First-principles data

Task: estimate the r²SCAN result for orthorhombic La5Zn2 in No. 72.
Answer: distance between the nearest lanthanum and zinc atoms 3.12 angstrom

Q: What does r²SCAN give for orthorhombic Sr3Ni3Si7 in No. 38?
A: The distance between the nearest nickel and silicon atoms is 2.30 angstrom and the distance between the nearest strontium and silicon atoms is 3.11 angstrom.

Q: What does r2SCAN+U give for monoclinic Mn(PO4)F in No. 14?
A: The distance between the nearest phosphorus and oxygen atoms is 1.52 angstrom, the distance between the nearest manganese and oxygen atoms is 1.81 angstrom and the distance between the nearest manganese and fluorine atoms is 1.88 angstrom.

Q: What does r2SCAN+rVV10 give for CsLiSr2I6 in R3?
A: The distance between the nearest lithium and iodine atoms is 3.00 angstrom, the distance between the nearest strontium and iodine atoms is 3.23 angstrom and the distance between the nearest cesium and iodine atoms is 3.67 angstrom.

Task: estimate the r2SCAN+rVV10 result for monoclinic Nd12C6I17 in No. 15.
Answer: NN C–C separation 1.38 angstrom, distance between the nearest neodymium and carbon atoms 2.30 angstrom and distance between the nearest neodymium and iodine atoms 3.03 angstrom

Task: estimate the r²SCAN result for trigonal MgZn2P2 in No. 164.
Answer: distance between the nearest zinc and phosphorus atoms 2.40 angstrom and distance between the nearest magnesium and phosphorus atoms 2.76 angstrom

Q: What does r2SCAN+rVV10 give for Tl2CuVS4 in Fddd?
A: The distance between the nearest vanadium and sulfur atoms is 2.16 angstrom, the distance between the nearest copper and sulfur atoms is 2.29 angstrom and the distance between the nearest thallium and sulfur atoms is 3.19 angstrom.

Task: estimate the r2SCAN+rVV10 result for La6Ge3TeS2 in C2/m.
Answer: distance between the nearest lanthanum and germanium atoms 3.00 angstrom, distance between the nearest lanthanum and sulfur atoms 3.06 angstrom and distance between the nearest lanthanum and tellurium atoms 3.20 angstrom

Q: What does r2SCAN+rVV10 give for monoclinic NaP2Po in No. 11?
A: The NN P–P separation is 2.21 angstrom, the distance between the nearest phosphorus and polonium atoms is 2.61 angstrom and the distance between the nearest sodium and phosphorus atoms is 3.00 angstrom.

Task: estimate the r²SCAN result for tetragonal MgZr2Pt in No. 99.
Answer: distance between the nearest magnesium and platinum atoms 2.81 angstrom, distance between the nearest zirconium and platinum atoms 2.81 angstrom and NN Zr–Zr separation 3.13 angstrom

Task: estimate the r²SCAN result for cubic ZrRhPdIn in No. 216.
Answer: distance between the nearest rhodium and indium atoms 2.83 angstrom and distance between the nearest zirconium and palladium atoms 2.83 angstrom

Task: estimate the r²SCAN result for monoclinic NaVS2F2 in No. 11.
Answer: distance between the nearest vanadium and fluorine atoms 1.85 angstrom, distance between the nearest sodium and fluorine atoms 2.21 angstrom, distance between the nearest vanadium and sulfur atoms 2.28 angstrom and NN S–S separation 2.42 angstrom

Q: What does r²SCAN give for cubic TiNi4Zn in No. 216?
A: The NN Ni–Ni separation is 2.32 angstrom, the distance between the nearest nickel and zinc atoms is 2.73 angstrom and the distance between the nearest titanium and nickel atoms is 2.73 angstrom.

Task: estimate the r2SCAN+rVV10 result for monoclinic Zn2(O2)F4 in No. 8.
Answer: NN O–O separation 1.20 angstrom and distance between the nearest zinc and fluorine atoms 2.04 angstrom

Task: estimate the r²SCAN result for trigonal Sc2ZrZn3 in No. 164.
Answer: distance between the nearest scandium and zinc atoms 2.88 angstrom and distance between the nearest zirconium and zinc atoms 2.88 angstrom

Q: What does r2SCAN+rVV10 give for monoclinic Rb2PbNp2Se6 in No. 12?
A: The distance between the nearest neptunium and selenium atoms is 2.84 angstrom, the distance between the nearest lead and selenium atoms is 3.07 angstrom and the distance between the nearest rubidium and selenium atoms is 3.42 angstrom.

Q: What does r2SCAN+U give for monoclinic Sr2FeMoO6 in No. 12?
A: The distance between the nearest molybdenum and oxygen atoms is 1.92 angstrom, the distance between the nearest iron and oxygen atoms is 2.01 angstrom and the distance between the nearest strontium and oxygen atoms is 2.61 angstrom.

Q: What does r2SCAN+U+rVV10 give for monoclinic KTlMnBr4 in No. 11?
A: The distance between the nearest manganese and bromine atoms is 2.49 angstrom, the distance between the nearest potassium and bromine atoms is 3.28 angstrom and the distance between the nearest thallium and bromine atoms is 3.30 angstrom.

Q: What does r²SCAN give for tetragonal Rb2LaGaO4 in No. 82?
A: The distance between the nearest gallium and oxygen atoms is 1.86 angstrom, the distance between the nearest lanthanum and oxygen atoms is 2.27 angstrom and the distance between the nearest rubidium and oxygen atoms is 2.81 angstrom.

Task: estimate the r²SCAN result for tetragonal KPdCl2F in No. 123.
Answer: distance between the nearest palladium and fluorine atoms 2.12 angstrom, distance between the nearest palladium and chlorine atoms 2.48 angstrom and distance between the nearest potassium and chlorine atoms 3.27 angstrom

Q: What does r²SCAN give for monoclinic La2CuP2O in No. 12?
A: The NN P–P separation is 2.22 angstrom, the distance between the nearest copper and phosphorus atoms is 2.31 angstrom and the distance between the nearest lanthanum and oxygen atoms is 2.37 angstrom.

Task: estimate the r²SCAN result for tetragonal V4Ru5Si in No. 123.
Answer: distance between the nearest ruthenium and silicon atoms 2.53 angstrom and distance between the nearest vanadium and ruthenium atoms 2.57 angstrom

Task: estimate the r²SCAN result for tetragonal MgIn2S4 in No. 91.
Answer: distance between the nearest indium and sulfur atoms 2.48 angstrom and distance between the nearest magnesium and sulfur atoms 2.57 angstrom

Task: estimate the r2SCAN+rVV10 result for Na4SnSe4 in P-421c.
Answer: distance between the nearest tin and selenium atoms 2.54 angstrom and distance between the nearest sodium and selenium atoms 2.90 angstrom